formula, space group, method, result
tetragonal HfPd6Cu, P4/mmm, r²SCAN, main component Vzz of the EFG tensor at Hf -5.96 ×10²¹ V/m²; hafnium electric field gradient (EFG) asymmetry parameter 0.00; modulus of the hafnium nuclear quadrupole coupling e²Qq/h 486 MHz; highest Hf NQR frequency 104 MHz; main component Vzz of the EFG tensor at Cu -0.57 ×10²¹ V/m²; copper electric field gradient (EFG) asymmetry parameter 0.00
tetragonal Ni2FeSi, P4/mmm, r²SCAN, main component Vzz of the EFG tensor at Ni -3.53 ×10²¹ V/m²; nickel electric field gradient (EFG) asymmetry parameter 0.29; modulus of the nickel nuclear quadrupole coupling e²Qq/h 13.8 MHz; highest Ni NQR frequency 7.00 MHz; main component Vzz of the EFG tensor at Fe 2.48 ×10²¹ V/m²; iron electric field gradient (EFG) asymmetry parameter 0.00
orthorhombic Bi2Se2S, Immm, r²SCAN+rVV10, main component Vzz of the EFG tensor at Bi 11.2 ×10²¹ V/m²; bismuth electric field gradient (EFG) asymmetry parameter 0.04; modulus of the bismuth nuclear quadrupole coupling e²Qq/h 115 MHz; highest Bi NQR frequency 19.1 MHz; main component Vzz of the EFG tensor at Se 13.4 ×10²¹ V/m²; selenium electric field gradient (EFG) asymmetry parameter 0.14
rhombohedral K4NaPa3Se8, R-3m, r²SCAN+rVV10, main component Vzz of the EFG tensor at Na 0.17 ×10²¹ V/m²; sodium electric field gradient (EFG) asymmetry parameter 0.00; modulus of the sodium nuclear quadrupole coupling e²Qq/h 0.438 MHz; highest Na NQR frequency 0.219 MHz
Sr2Cu4BiAs3, P-4m2, r²SCAN, main component Vzz of the EFG tensor at Sr 2.18 ×10²¹ V/m²; strontium electric field gradient (EFG) asymmetry parameter 0.04; modulus of the strontium nuclear quadrupole coupling e²Qq/h 16.1 MHz; highest Sr NQR frequency 2.68 MHz; main component Vzz of the EFG tensor at Bi -73.0 ×10²¹ V/m²; bismuth electric field gradient (EFG) asymmetry parameter 0.00
triclinic (C4N2S6F4)(AsF6)2, P-1, r²SCAN+rVV10, main component Vzz of the EFG tensor at As -1.27 ×10²¹ V/m²; arsenic electric field gradient (EFG) asymmetry parameter 0.82; modulus of the arsenic nuclear quadrupole coupling e²Qq/h 9.57 MHz; highest As NQR frequency 5.30 MHz; main component Vzz of the EFG tensor at N -7.38 ×10²¹ V/m²; nitrogen electric field gradient (EFG) asymmetry parameter 0.31
monoclinic RbCdMnBr5, C2/c, r²SCAN+U+rVV10, main component Vzz of the EFG tensor at Rb 3.56 ×10²¹ V/m²; rubidium electric field gradient (EFG) asymmetry parameter 0.34; modulus of the rubidium nuclear quadrupole coupling e²Qq/h 11.5 MHz; highest Rb NQR frequency 5.85 MHz; main component Vzz of the EFG tensor at Cd -7.97 ×10²¹ V/m²; cadmium electric field gradient (EFG) asymmetry parameter 0.45
rhombohedral SrTh(BO3)2, R-3, r²SCAN, main component Vzz of the EFG tensor at O -5.46 ×10²¹ V/m²; oxygen electric field gradient (EFG) asymmetry parameter 0.86; modulus of the oxygen nuclear quadrupole coupling e²Qq/h 3.38 MHz; highest O NQR frequency 0.915 MHz
tetragonal Y5Co2Ge, I4/mcm, r²SCAN, main component Vzz of the EFG tensor at Co 1.40 ×10²¹ V/m²; cobalt electric field gradient (EFG) asymmetry parameter 0.55; modulus of the cobalt nuclear quadrupole coupling e²Qq/h 14.2 MHz; highest Co NQR frequency 2.94 MHz; main component Vzz of the EFG tensor at Ge 2.25 ×10²¹ V/m²; germanium electric field gradient (EFG) asymmetry parameter 0.04
orthorhombic Ta6Mo5Co, Immm, r²SCAN, main component Vzz of the EFG tensor at Co 1.11 ×10²¹ V/m²; cobalt electric field gradient (EFG) asymmetry parameter 0.16; modulus of the cobalt nuclear quadrupole coupling e²Qq/h 11.3 MHz; highest Co NQR frequency 2.41 MHz
monoclinic Rb2NaGaI4, P2/m, r²SCAN+rVV10, main component Vzz of the EFG tensor at Na 0.152 ×10²¹ V/m²; sodium electric field gradient (EFG) asymmetry parameter 0.04; modulus of the sodium nuclear quadrupole coupling e²Qq/h 0.383 MHz; highest Na NQR frequency 0.192 MHz; main component Vzz of the EFG tensor at Ga 0.46 ×10²¹ V/m²; gallium electric field gradient (EFG) asymmetry parameter 0.14
Ba2YTaO6, I4/m, r²SCAN, main component Vzz of the EFG tensor at Ba -3.04 ×10²¹ V/m²; barium electric field gradient (EFG) asymmetry parameter 0.00; modulus of the barium nuclear quadrupole coupling e²Qq/h 17.3 MHz; highest Ba NQR frequency 8.67 MHz; main component Vzz of the EFG tensor at Y 0.014 ×10²¹ V/m²; yttrium electric field gradient (EFG) asymmetry parameter 0.00
Hf3Rh4Ge2Si2, Immm, r²SCAN, main component Vzz of the EFG tensor at Rh -4.35 ×10²¹ V/m²; rhodium electric field gradient (EFG) asymmetry parameter 0.83; main component Vzz of the EFG tensor at Ge 9.09 ×10²¹ V/m²; germanium electric field gradient (EFG) asymmetry parameter 0.57; modulus of the germanium nuclear quadrupole coupling e²Qq/h 43.1 MHz; highest Ge NQR frequency 6.99 MHz
tetragonal Ba5Mg4Zn, P4/mmm, r²SCAN, main component Vzz of the EFG tensor at Zn -0.04 ×10²¹ V/m²; zinc electric field gradient (EFG) asymmetry parameter 0.00; modulus of the zinc nuclear quadrupole coupling e²Qq/h 0.120 MHz; highest Zn NQR frequency 0.036 MHz
orthorhombic WRh2Ir, Ama2, r²SCAN, main component Vzz of the EFG tensor at W 7.35 ×10²¹ V/m²; tungsten electric field gradient (EFG) asymmetry parameter 0.90
orthorhombic AgZn, Cmmm, r²SCAN, main component Vzz of the EFG tensor at Ag -0.99 ×10²¹ V/m²; silver electric field gradient (EFG) asymmetry parameter 0.16; main component Vzz of the EFG tensor at Zn -0.62 ×10²¹ V/m²; zinc electric field gradient (EFG) asymmetry parameter 0.11; modulus of the zinc nuclear quadrupole coupling e²Qq/h 1.84 MHz; highest Zn NQR frequency 0.550 MHz
hexagonal YbCuSi, P6_3/mmc, r²SCAN, main component Vzz of the EFG tensor at Cu 5.42 ×10²¹ V/m²; copper electric field gradient (EFG) asymmetry parameter 0.00; modulus of the copper nuclear quadrupole coupling e²Qq/h 28.8 MHz; highest Cu NQR frequency 14.4 MHz; main component Vzz of the EFG tensor at Si 0.21 ×10²¹ V/m²; silicon electric field gradient (EFG) asymmetry parameter 0.00
monoclinic RbFeRu2O8, C2/m, r²SCAN+U, main component Vzz of the EFG tensor at Ru 5.29 ×10²¹ V/m²; ruthenium electric field gradient (EFG) asymmetry parameter 0.37; modulus of the ruthenium nuclear quadrupole coupling e²Qq/h 58.9 MHz; highest Ru NQR frequency 17.2 MHz
Zr2CrIn, P4/mmm, r²SCAN, main component Vzz of the EFG tensor at Zr 1.15 ×10²¹ V/m²; zirconium electric field gradient (EFG) asymmetry parameter 0.00; modulus of the zirconium nuclear quadrupole coupling e²Qq/h 4.89 MHz; highest Zr NQR frequency 1.47 MHz; main component Vzz of the EFG tensor at Cr 3.83 ×10²¹ V/m²; chromium electric field gradient (EFG) asymmetry parameter 0.00
tetragonal YPd3B, P4mm, r²SCAN, main component Vzz of the EFG tensor at Y -0.13 ×10²¹ V/m²; yttrium electric field gradient (EFG) asymmetry parameter 0.00; main component Vzz of the EFG tensor at B -0.70 ×10²¹ V/m²; boron electric field gradient (EFG) asymmetry parameter 0.00; modulus of the boron nuclear quadrupole coupling e²Qq/h 0.686 MHz; highest B NQR frequency 0.343 MHz
tetragonal Y2RhPt3Si4, P-4m2, r²SCAN, main component Vzz of the EFG tensor at Y 3.36 ×10²¹ V/m²; yttrium electric field gradient (EFG) asymmetry parameter 0.11; main component Vzz of the EFG tensor at Rh -5.50 ×10²¹ V/m²; rhodium electric field gradient (EFG) asymmetry parameter 0.00
monoclinic Cs2NaNiF6, C2/m, r²SCAN+U, main component Vzz of the EFG tensor at Na 0.64 ×10²¹ V/m²; sodium electric field gradient (EFG) asymmetry parameter 0.21; modulus of the sodium nuclear quadrupole coupling e²Qq/h 1.60 MHz; highest Na NQR frequency 0.805 MHz
orthorhombic Er3GaS6, Cmc2_1, r²SCAN, main component Vzz of the EFG tensor at Ga -2.80 ×10²¹ V/m²; gallium electric field gradient (EFG) asymmetry parameter 0.86; modulus of the gallium nuclear quadrupole coupling e²Qq/h 11.6 MHz; highest Ga NQR frequency 6.47 MHz
Ca9Sb3N2, P-3m1, r²SCAN+rVV10, main component Vzz of the EFG tensor at N 0.04 ×10²¹ V/m²; nitrogen electric field gradient (EFG) asymmetry parameter 0.00; modulus of the nitrogen nuclear quadrupole coupling e²Qq/h 0.020 MHz; highest N NQR frequency 0.015 MHz
monoclinic C13H9AgN4O3, Cc, r²SCAN+rVV10, main component Vzz of the EFG tensor at Ag -12.5 ×10²¹ V/m²; silver electric field gradient (EFG) asymmetry parameter 0.87
Fe2Ni, Pnma, r²SCAN, main component Vzz of the EFG tensor at Ni 0.83 ×10²¹ V/m²; nickel electric field gradient (EFG) asymmetry parameter 0.73; modulus of the nickel nuclear quadrupole coupling e²Qq/h 3.24 MHz; highest Ni NQR frequency 1.76 MHz
cubic Sc3GeN, Pm-3m, r²SCAN, main component Vzz of the EFG tensor at Sc -9.40 ×10²¹ V/m²; scandium electric field gradient (EFG) asymmetry parameter 0.00; modulus of the scandium nuclear quadrupole coupling e²Qq/h 50.0 MHz; highest Sc NQR frequency 10.7 MHz; main component Vzz of the EFG tensor at Ge 0.00 ×10²¹ V/m²; main component Vzz of the EFG tensor at N 0.00 ×10²¹ V/m²
trigonal NiAuSb2, P-3m1, r²SCAN, main component Vzz of the EFG tensor at Ni -2.02 ×10²¹ V/m²; nickel electric field gradient (EFG) asymmetry parameter 0.00; modulus of the nickel nuclear quadrupole coupling e²Qq/h 7.92 MHz; highest Ni NQR frequency 3.96 MHz; main component Vzz of the EFG tensor at Sb 4.03 ×10²¹ V/m²; antimony electric field gradient (EFG) asymmetry parameter 0.00
hexagonal BaSnSi3O9, P-6c2, r²SCAN, main component Vzz of the EFG tensor at Si 2.74 ×10²¹ V/m²; silicon electric field gradient (EFG) asymmetry parameter 0.51
rhombohedral Na3Ag5F8, R-3m, r²SCAN, main component Vzz of the EFG tensor at Na -0.27 ×10²¹ V/m²; sodium electric field gradient (EFG) asymmetry parameter 0.34; modulus of the sodium nuclear quadrupole coupling e²Qq/h 0.672 MHz; highest Na NQR frequency 0.342 MHz